Calculated properties

| Formula | Case | Theory | Remark | Strain energy [meV/atom] | σ_uniaxial (tensile > 0) [GPa] |
|---|---|---|---|---|---|
| φ-AgIn2 | +0.5% uniaxial strain along [110] | PBEsol | doubtful: the k-mesh, or the interpolation on it, may be too coarse | -0.016 | 0.025 |